DFT results

Task: estimate the GW (G₀W₀@r2SCAN) result for Ba$_{2}$ZnAs$_{2}$ [Ibam] (start: r²SCAN).
Answer: calculated bandgap energy 1.37 eV

Task: estimate the r2SCAN result for Ag$_{3}$CuAu$_{2}$Sn$_{2}$ [Amm2] (in the Ag$_{3}$CuNi$_{2}$Sn$_{2}$ lattice).
Answer: calculated bandgap energy 0.00 eV

Task: estimate the HSE06 result for CeEu$_{2}$B$_{2}$N$_{4}$ [Immm].
Answer: calculated bandgap energy 0.00 eV

Task: estimate the HISS+SOC result for Pd$_{5}$Sn [R32].
Answer: calculated bandgap energy 0.00 eV